Computed values

InTe in I4/mcm, tetragonal; SevenNet-l3i5 (machine-learned potential); cell volume V: 542.8 Å³; number of atoms in the cell: 16; volume per atom: 33.93 Å³
MoTaAlC in P63mc; DFT (r2SCAN); cell volume V (Z = 2): 110.1 Å³; volume per atom: 13.76 Å³
Si5Ge11 in Pm; DFT-PBEsol; cell volume V: 348.5 Å³; number of formula units Z: 1; volume per atom: 21.78 Å³
Co7Ir3 in C2/m, monoclinic; DFT (r2SCAN); cell volume V (20 atoms): 244.0 Å³; volume per atom: 12.20 Å³
Na2Mn3Te3O16 in C2, monoclinic; PBE+U; cell volume V (Z = 2): 567.8 Å³
Zr3AuN in Pm-3m, cubic; hybrid DFT (HSE06); cell volume V: 87.06 Å³; number of formula units Z: 1; volume per atom: 17.41 Å³
Al6GaP4As3 in R3m, rhombohedral; GFN1-xTB (tight binding); cell volume V (hexagonal axes): 911.3 Å³; number of formula units Z: 3
MgHf2O5 in Cmcm, orthorhombic; DFT (r2SCAN); cell volume V (Z = 4): 423.6 Å³